First-principles data

[r²SCAN] Nb₂GaN (niobium gallium nitride) (space group P6₃/mmc): permittivity at 633 nm (ε1) = 11, permittivity at 633 nm (ε2) = 34
[r²SCAN] Mg6Ag5In (space group Immm): absorption of a small sphere in water (400 to 700 nm) = 9.0 μm²/μm³, absorption of a small sphere in water (700 to 1350 nm) = 3.1 μm²/μm³
[r²SCAN+rVV10] Cs₃LiPa₃Se₈ (cesium lithium protactinium selenide) (space group R3̄m): quadrupole coupling size (Li) = 0.026 MHz, highest NQR line (Li) = 0.013 MHz
[GGA-PBEsol] Mo-Cu-Al compound Mo₃Cu₂Al (space group P4/mmm): lowest optical phonon at the zone centre (negative if imaginary) = 91.35 cm⁻¹, resistivity from phonons at 300 K (in the basal plane) = 14.16 μΩ cm, resistivity from phonons at 300 K (along c) = 54.82 μΩ cm, electron-phonon coupling constant λ = 0.493, electrons' mean free path at 300 K = 6.351 nm